The 193Ir nuclear gamma resonance (NGR) spectrum of LaRhIrAs<sub>2</sub> [P4/nmm] was studied in r²SCAN, where its Ir Mössbauer isomer shift with respect to iridium metal equals 0.17 mm/s.
Cu<sub>2</sub>Zn<sub>3</sub>(SO<sub>4</sub>)<sub>2</sub>(OH)<sub>6</sub>·4H<sub>2</sub>O [P-1] was studied in r²SCAN+U, where its cell volume per atom equals 9.2 Å³/atom.